DFT results

| Crystal | Space group | Theory | Result |
|---|---|---|---|
| Pd₉Mn₂Nb | P4/mmm | r²SCAN | volume of the unit cell 180.2 Å³; number of formula units Z 1 |
| BaCO₃ (barium carbonate) | P6₃/mmc | PBEsol | volume of the unit cell 139.3 Å³; number of formula units Z 2 |
| Zr3Se2 | I4/mmm | r2SCAN+rVV10 | volume of the unit cell 216.8 Å³; number of atoms in the cell 10 |
| AlInNSb | R3m | PET-OMAD-S (machine-learned potential) | volume of the unit cell (hexagonal axes, Z = 3) 256.1 Å³ |